Calculated properties

Q: What does LDA+U give for orthorhombic RuP4 [C222_1, #20]?
A: The cell volume is 302.6 Å³, the number of atoms in the cell is 20 and the volume per atom is 15.13 Å³.

Q: What does r2SCAN give for monoclinic Zn2CaRb2Se3S [Cm, #8]?
A: The volume of the conventional unit cell (18 atoms) is 494.1 Å³ and the volume per atom is 27.45 Å³.

Task: estimate the PBEsol result for orthorhombic In3AlMn2 [Fmmm, #69].
Answer: conventional cell volume 460.8 Å³ and number of formula units Z 4

Task: estimate the r²SCAN+U result for tetragonal FeF2 [I-42d, #122].
Answer: volume of the conventional unit cell 306.5 Å³ and number of formula units Z 4

Q: What does PET-OMat-S (machine-learned potential) give for orthorhombic W2NbZrN4 [Pmm2, #25]?
A: The unit cell volume is 86.27 Å³ and the number of atoms in the cell is 8.

Task: estimate the PET-OMat-S (machine-learned potential) result for rhombohedral Zn17La2 [R-3m, #166].
Answer: conventional cell volume (hexagonal axes, 57 atoms) 965.9 Å³

Task: estimate the GFN1-xTB (tight binding) result for hcp Ag [P63/mmc].
Answer: cell volume 37.86 Å³ and number of atoms in the cell 2

Q: What does BLYP give for spinel Sn3N4?
A: The unit-cell volume (Z = 8) is 795.8 Å³.

Task: estimate the HSE06 result for tetragonal Cd4O2SeS [I-4, #82].
Answer: cell volume V (Z = 2) 338.4 Å³

Task: estimate the r2SCAN result for hexagonal In4Pt3Sr2 [P-62m, #189].
Answer: unit-cell volume (36 atoms) 853.2 Å³ and volume per atom 23.70 Å³

Q: What does r2SCAN give for HgInGaO4 [Imma]?
A: The unit cell volume is 360.6 Å³, the number of atoms in the cell is 28 and the volume per atom is 12.88 Å³.

Q: What does r²SCAN+rVV10 give for hexagonal TaNaSe2 [P6_3/mmc, #194]?
A: The unit-cell volume (8 atoms) is 159.1 Å³.

Q: What does r2SCAN give for tetragonal Zr3Te [I-4, #82]?
A: The volume of the unit cell (32 atoms) is 735.0 Å³.

Q: What does rev-vdW-DF2 give for GaTe [R3m]?
A: The unit cell volume (hexagonal axes) is 367.8 Å³ and the number of formula units Z is 6.

Q: What does PET-MAD-S 1.6 (machine-learned potential) give for TaTi2Al4 [I4/mmm]?
A: The volume of the unit cell is 224.9 Å³ and the number of atoms in the cell is 14.

Q: What does rMS-RPBEl give for L12 FeNi3 [Pm-3m, #221]?
A: The unit cell volume (Z = 1) is 43.37 Å³ and the volume per atom is 10.84 Å³.

Task: estimate the HISS result for tetragonal Pd5Fe4 [I4/mmm, #139] (remark: doubtful: it relaxed to a cell whose proportions differ from the given one's by over 8%).
Answer: cell volume V (18 atoms) 268.6 Å³ and volume per atom 14.92 Å³

Q: What does PET-OMAD-S (machine-learned potential) give for Pb4SnS3Se2 [Imm2]?
A: The volume of the unit cell (Z = 2) is 527.8 Å³.

Q: What does r2SCAN give for Cs4IrS4 [C2/m] (remark: not the ground state)?
A: The cell volume is 648.1 Å³ and the number of formula units Z is 2.

Task: estimate the r²SCAN+rVV10 result for orthorhombic SnLaSb3 [Pbcm, #57].
Answer: unit cell volume (20 atoms) 587.0 Å³

Task: estimate the PBEsol result for tetragonal NiPtFeMn [P4mm, #99].
Answer: cell volume V (4 atoms) 50.35 Å³

Task: estimate the r2SCAN result for monoclinic CdK3B5O10 [P2_1/c, #14].
Answer: unit cell volume (76 atoms) 1043 Å³

Task: estimate the r²SCAN+D3(BJ)-ATM result for tetragonal NbTi2CN2 [I4mm, #107].
Answer: cell volume 121.0 Å³ and number of formula units Z 2

Q: What does r2SCAN give for orthorhombic ZnCu2GeSe2S2 [Fmm2, #42]?
A: The unit cell volume is 642.6 Å³ and the number of formula units Z is 4.

Task: estimate the LDA result for tetragonal ZnMgTe2 [P-4m2, #115].
Answer: unit cell volume 117.5 Å³ and number of formula units Z 1

Task: estimate the rev-vdW-DF2 result for orthorhombic ordered W0.5Mo0.5S2 [Pnma, #62].
Answer: unit cell volume 431.3 Å³, number of atoms in the cell 24 and volume per atom 17.97 Å³

Task: estimate the r2SCAN result for MgPd3Ag2 [Cmmm].
Answer: volume of the unit cell 381.4 Å³, number of atoms in the cell 24 and volume per atom 15.89 Å³

Q: What does vdW-DF give for orthorhombic InScY2N4 [Cmmm, #65]?
A: The unit cell volume is 225.7 Å³ and the number of atoms in the cell is 16.

Task: estimate the PBEsol result for monoclinic Mg4HfSnC2N8 [P2/m, #10].
Answer: unit cell volume (Z = 1) 174.4 Å³ and volume per atom 10.90 Å³

Task: estimate the SevenNet-0 (machine-learned potential) result for tetragonal Be5Hg2S7 [I-4m2, #119].
Answer: cell volume V (Z = 2) 486.2 Å³ and volume per atom 17.36 Å³

Q: What does r2SCAN give for monoclinic TcO5S [C2/c, #15]?
A: The unit cell volume (Z = 4) is 351.1 Å³.

Task: estimate the r2SCAN result for chalcopyrite CdGeAs2 [I-42d].
Answer: unit-cell volume 404.9 Å³ and number of formula units Z 4